barium gallium oxide Ba₃Ga₂O₆ in I4/mmm, tetragonal | DFT (PBEsol) | harmonic mean of the directional hole effective masses 1.151 mₑ
TiGeSi in Cmcm, (001) surface, ending in TiGeSi over TiGeSi | DFT (r2SCAN) | E_surf 1.44 J m-2
barium calcium cobalt nitride BaCaCoN₂ in C2/m, monoclinic, (001) face, Ba-terminated, with N beneath, from the bulk band edges | DFT (r2SCAN) (remark: The ionisation energy lies outside the usual range, so it may be wrong) | conduction band minimum below the vacuum level 1.34 eV
Si₈C₆₃N₇H₂₂ glass (at.%, mass density 1.987 g cm⁻³) | r2SCAN+rVV10 (remark: a learned potential made the glass) | vibrational specific heat (harmonic, T = 100 K) 0.207 J g⁻¹ K⁻¹ | vibrational specific heat (harmonic, T = 150 K) 0.375 J g⁻¹ K⁻¹ | vibrational specific heat (harmonic, T = 200 K) 0.544 J g⁻¹ K⁻¹ | vibrational specific heat (harmonic, T = 250 K) 0.709 J g⁻¹ K⁻¹ | vibrational specific heat (harmonic, T = 300 K) 0.865 J g⁻¹ K⁻¹ | vibrational specific heat (harmonic, T = 400 K) 1.14 J g⁻¹ K⁻¹
Ce2PuN2Te2 in C2/m | hybrid DFT (HSE06) | calculated smallest direct gap 1.18 eV
Zr2Pd2AlBi in I-42d, electrons | HSE06+SOC | Seebeck coefficient at 900 K and a carrier concentration of 1e+18 cm⁻³ -282 uV/K | Seebeck coefficient at 900 K and a carrier concentration of 1e+19 cm⁻³ -414 uV/K | Seebeck coefficient at 900 K and a carrier concentration of 1e+20 cm⁻³ -281 uV/K | Seebeck coefficient at 900 K and a carrier concentration of 1e+21 cm⁻³ -116 uV/K
La₂MoTe₃O₁₂ in Pnma, orthorhombic | DFT (r2SCAN) | electron polaron coupling constant α 7.47 | effective longitudinal optical phonon frequency 46 meV
Rb₃Na(SeO₃)₂ in P3̄m1, trigonal | DFT (r2SCAN) | occupation n_4p per Rb atom 6.0 | mean energy of the filled rubidium 4p states measured from the valence band edge -9.02 eV | occupation n_4p per Se atom 2.2 | mean energy of the filled selenium 4p states measured from the valence band edge -4.47 eV | occupation n_2p per O atom 5.0 | mean energy of the filled oxygen 2p states measured from the valence band edge -1.97 eV
lanthanum scandium zirconium arsenide La₂ScZrAs₄ in P2/m, monoclinic | DFT (r2SCAN) (remark: metallic, and in good metals electrons carry most of the heat) | Pugh's ductility index (B/G) 1.63 | compressional wave velocity 5.13 km s⁻¹ | shear wave velocity 2.98 km s⁻¹ | mean sound speed 3.31 km s⁻¹ | θ_D 339 K | κ_min 0.73 W/(m K)
potassium iron oxide K₄Fe₂O₅ in P2₁/c, monoclinic | r2SCAN+U | electron mass parallel to the c-axis 6.9 mₑ
mercury cadmium telluride HgCd₃Te₄ in I4̄2m, tetragonal | HSE06+SOC | 600 K conductivity-to-relaxation-time ratio (undoped) 0.00069 ×10¹⁸ per Ω m s | 900 K conductivity-to-relaxation-time ratio (undoped) 0.020 ×10¹⁸ per Ω m s
intermetallic TaPd₇ in C2/m, monoclinic | DFT (r2SCAN) | optical reflectance for 589 nm light 64.27 % | n at 589 nm 3.533 | n at 193 nm 0.958 | 193 nm extinction coefficient 1.899
SiPN₃ in Cc, monoclinic, at a temperature of 600 K | DFT (r2SCAN) | 50% thermal conductivity accumulation frequency 118 cm⁻¹ | 90% thermal conductivity accumulation frequency 270 cm⁻¹
intermetallic SrPtGa in P2₁3, cubic | DFT (r2SCAN) (remark: metallic, and in good metals electrons carry most of the heat) | Pugh's ductility index (B/G) 4.94 | compressional wave velocity 3.24 km s⁻¹ | shear wave velocity 1.29 km s⁻¹ | mean sound speed 1.47 km s⁻¹ | θ_D 149 K | κ_min 0.38 W/(m K)
alpha-quartz SiO2 in P3221, Mg on Si's site next to P on Si's site | PBE0 (remark: the host may rearrange around Mg_Si–P_Si(+1)) | ε(+1/0) − E_v 1.68 eV
hexagonal Ta₂AlC(0001)/SnSe(111) [Cmcm] interface | r2SCAN+rVV10 | minimum distance across the interface d_min 2.56 Å | interfacial dipole 0.62 eV
Zr₅₀Al₁₉N₃₁ glass | DFT (r2SCAN) (remark: a learned potential made the glass) | specific mass 5.68 g/cc
cesium sodium osmium oxide Cs₂NaOsO₆ in P1, triclinic | DFT (r2SCAN) (remark: the magnetic order is undecided) | magnetic moment 0.10 Bohr magnetons per atom
intermetallic La₂RuGa₆ in Fm3̄m, cubic | DFT (r2SCAN) | La 5d contribution to N(E_F) in states per eV per La atom 0.59 | La 4f contribution to N(E_F) in states per eV per La atom 0.12 | Ru 4d contribution to N(E_F) in states per eV per Ru atom 1.88 | Ga 4s contribution to N(E_F) in states per eV per Ga atom 0.039 | Ga 4p contribution to N(E_F) in states per eV per Ga atom 0.33
Al₆P₃As₂Sb in P4̄m2, tetragonal | DFT (PBEsol) | volume 22.5 Å3/atom
intermetallic BaLaIr in P3̄m1, trigonal | r2SCAN+rVV10 | L* (CIELAB colour) 58 | CIELAB a* -4 | b* (CIELAB color) -7 | chroma (C*_ab) 8
intermetallic CoPt₅ in Amm2, orthorhombic | DFT (r2SCAN) | magnitude of the spin contribution to the cobalt magnetic moment in the presence of SOC 2.29 μ_B
intermetallic Ga₈Al₃ in C2/m, monoclinic | DFT (r2SCAN) | volume 17.1 Å3/atom
intermetallic TiAg₁₅ in P4/mmm, tetragonal | DFT (r2SCAN) | ΔH_f 0.04 eV per atom